Calculated properties

r2SCAN gives orthorhombic DyNiGe2 in Immm a maximum ρλ over the transport axes of 29.1 ×10⁻¹⁶ Ω m².